{"formula": "rhombohedral AgCuPdSn", "sg": "R3m", "xc": "PET-OMAD-S (machine-learned potential)", "volume of the conventional unit cell (hexagonal axes) [Å³]": 381.7, "number of atoms in the cell": 24}
{"formula": "rhombohedral Ga5P2BiSb2", "sg": "R3m", "xc": "SevenNet-0 (machine-learned potential)", "cell volume (hexagonal axes) [Å³]": 797.0, "number of atoms in the cell": 30, "volume per atom [Å³]": 26.57}
{"formula": "TaNbNi6", "sg": "Cmmm", "xc": "DFT (r2SCAN)", "volume of the conventional unit cell (16 atoms) [Å³]": 192.7}
{"formula": "Ni3PtAl8", "sg": "Pm-3m", "xc": "EAM (force field)", "unit cell volume [Å³]": 203.8, "number of formula units Z": 1}
{"formula": "Ti6RuSn2", "sg": "P-62m", "xc": "DFT (r2SCAN)", "volume of the conventional unit cell [Å³]": 160.8, "number of formula units Z": 1}
{"formula": "Sc3NiCu2Al3", "sg": "P-62m", "xc": "DFT (PBEsol)", "unit cell volume [Å³]": 143.7, "number of atoms in the cell": 9}
{"formula": "BaInGaO4", "sg": "Imma", "xc": "hybrid DFT (HSE06)", "unit cell volume (28 atoms) [Å³]": 408.9, "volume per atom [Å³]": 14.60}
{"formula": "tetragonal TaRh", "sg": "P4/nmm", "xc": "SCAN+rVV10", "unit cell volume (Z = 2) [Å³]": 62.87}
{"formula": "orthorhombic YMn2PN", "sg": "Cmcm", "xc": "DFT (r2SCAN)", "conventional cell volume [Å³]": 278.4, "number of formula units Z": 4}
{"formula": "orthorhombic SiPbN2F2", "sg": "Cmmm", "xc": "CHGNet 0.3.0 (machine-learned potential)", "conventional cell volume [Å³]": 148.6, "number of formula units Z": 2}
{"formula": "rock salt AlAs", "xc": "DFT-LDA", "volume of the conventional unit cell [Å³]": 142.2, "number of atoms in the cell": 8, "volume per atom [Å³]": 17.77}
{"formula": "LaNi4Al", "sg": "Cmmm", "xc": "hybrid DFT (HSE06)", "volume of the unit cell [Å³]": 175.6, "number of atoms in the cell": 12}
{"formula": "orthorhombic Ba4B11O20F", "sg": "Cmc21", "xc": "revPBE", "cell volume [Å³]": 1876, "number of formula units Z": 4}
{"formula": "hexagonal YN", "sg": "P63/mmc", "xc": "hybrid DFT (HSE06)", "cell volume (Z = 2) [Å³]": 59.40, "volume per atom [Å³]": 14.85}
{"formula": "C28H18N6", "sg": "P-1", "xc": "r²SCAN+rVV10", "unit cell volume [Å³]": 487.8, "number of atoms in the cell": 52, "volume per atom [Å³]": 9.380}
{"formula": "tetragonal BaSrTiRuO6", "sg": "P4mm", "xc": "DFT (PBE)", "unit cell volume (Z = 1) [Å³]": 127.0}
{"formula": "FeInAsS", "sg": "P4/nmm", "xc": "DFT (PBE)", "volume of the unit cell [Å³]": 159.4, "number of formula units Z": 2, "volume per atom [Å³]": 19.92}
{"formula": "tetragonal PdPtAgAl", "sg": "I4/mmm", "xc": "N12", "volume of the conventional unit cell [Å³]": 240.2, "number of formula units Z": 4}
{"formula": "orthorhombic KScHf2O6", "sg": "Amm2", "xc": "SevenNet-0 (machine-learned potential)", "cell volume V [Å³]": 280.3, "number of atoms in the cell": 20, "volume per atom [Å³]": 14.01}
{"formula": "TlInS2-II", "xc": "PET-OMAD-S (machine-learned potential)", "cell volume (hexagonal axes, 12 atoms) [Å³]": 281.0}
{"formula": "monoclinic BaMn3O4", "sg": "Cm", "xc": "r²SCAN+U", "unit cell volume (16 atoms) [Å³]": 229.3}
{"formula": "orthorhombic CdSiN2", "sg": "Pna21", "xc": "DFT (r2SCAN)", "volume of the unit cell (Z = 4) [Å³]": 189.6, "volume per atom [Å³]": 11.85}
{"formula": "RuCo4Si5", "sg": "Cmmm", "xc": "PET-OMat-S (machine-learned potential)", "unit cell volume (20 atoms) [Å³]": 225.0, "volume per atom [Å³]": 11.25}
{"formula": "Ti2TaAl", "sg": "Fm-3m", "xc": "MACE-MPA-0 (machine-learned potential)", "unit cell volume [Å³]": 257.6, "number of formula units Z": 4}
{"formula": "hexagonal CuZn2Ga", "sg": "P63/mmc", "xc": "hybrid DFT (HSE06)", "unit cell volume [Å³]": 120.4, "number of formula units Z": 2, "volume per atom [Å³]": 15.05}
{"formula": "Ga3BP4", "sg": "Amm2", "xc": "DFT (PBEsol)", "conventional cell volume (Z = 2) [Å³]": 284.6}
{"formula": "orthorhombic ordered In0.8Al0.2P0.6Sb0.4", "sg": "Imm2", "xc": "hybrid DFT (HSE06)", "unit cell volume [Å³]": 559.4, "number of atoms in the cell": 20, "volume per atom [Å³]": 27.97}
{"formula": "FeRh3Al2", "sg": "P4/mmm", "xc": "SevenNet-l3i5 (machine-learned potential)", "conventional cell volume (Z = 1) [Å³]": 79.67}
{"formula": "MoSi", "sg": "Pm-3m", "xc": "hybrid DFT (HSE06)", "unit-cell volume (2 atoms) [Å³]": 27.51, "volume per atom [Å³]": 13.76}
{"formula": "Ba2Au2Sn", "sg": "Immm", "xc": "DFT (r2SCAN)", "unit cell volume [Å³]": 305.1, "number of formula units Z": 2, "volume per atom [Å³]": 30.51}
{"formula": "cubic GeF2", "sg": "Fm-3m", "xc": "DFT (PBE)", "cell volume [Å³]": 170.2, "number of atoms in the cell": 12}
{"formula": "delafossite CoPdO2", "sg": "R-3m", "xc": "PET-OMat-S (machine-learned potential)", "unit cell volume (hexagonal axes, 12 atoms) [Å³]": 124.9}